Simulation summary

compound & functional & remark & dens. [g/cm3] \\
\hline
a-Si0.51B0.37P0.12O1.875 & r2SCAN+rVV10 & a learned potential made the glass & 2.18 \\